Calculated properties

r2SCAN+rVV10 predicts that trigonal RbSrIrCl6 (No. 149) has an energy spacing of the two uppermost valence bands of 0.01 eV.
r2SCAN+rVV10 predicts that ZnRu(NH3)4(NO)(OH)Cl4 (Cmc21) has an energy spacing of the two uppermost valence bands of 0.00 eV.
r2SCAN+rVV10 predicts that monoclinic RbLaSiSe4 (No. 4) has an energy spacing of the two uppermost valence bands of 0.12 eV.
r2SCAN+rVV10 gives monoclinic Na2Y2HfSe6 (No. 12) an energy spacing of the two uppermost valence bands of 0.00 eV.
r2SCAN meta-GGA predicts that triclinic CaY2Si3O10 (No. 2) has an energy spacing of the two uppermost valence bands of 0.01 eV.
r2SCAN meta-GGA predicts that rhombohedral CsSr2AtO6 (No. 146) has an energy spacing of the two uppermost valence bands of 0.03 eV.
r2SCAN+rVV10 gives tetragonal RbLi2NbS4 (No. 121) an energy spacing of the two uppermost valence bands of 0.00 eV.
r2SCAN+rVV10 gives monoclinic C12H14O2S (No. 4) an energy spacing of the two uppermost valence bands of 0.04 eV.
r2SCAN meta-GGA predicts that tetragonal CaAg2V4O12 (No. 125) has an energy spacing of the two uppermost valence bands of 0.00 eV.
r2SCAN+rVV10 predicts that monoclinic Rb2SrSn2S4 (No. 12) has an energy spacing of the two uppermost valence bands of 1.40 eV.
r2SCAN+rVV10 gives orthorhombic SnGe2Se2S (No. 36) an energy spacing of the two uppermost valence bands of 0.32 eV.
r2SCAN+rVV10 predicts that triclinic C8H20Ga2O2 (No. 2) has an energy spacing of the two uppermost valence bands of 0.01 eV.